| formula | space group | system | method | result |
|---|---|---|---|---|
| CuLiO₂ | Fd3̄m | - | HSE06 | highest magnetic moment on any atom 1.08 Bohr magnetons; μ_0M 0.69 T; energy of the lowest non-ferromagnetic order relative to the ferromagnetic state 25 meV per magnetic atom |
| benitoite-type SnBaSi₃O₉ | - | silicon vacancy (VSi) | r2SCAN with HSE06 band edges | (2+/+) level relative to the valence band maximum 1.54 eV; (2+/+) level's depth below the conduction band minimum 4.25 eV; (+/0) level relative to the valence band maximum 1.66 eV; (+/0) level's depth below the conduction band minimum 4.13 eV; (0/−) level relative to the valence band maximum 2.53 eV; (0/−) level's depth below the conduction band minimum 3.27 eV |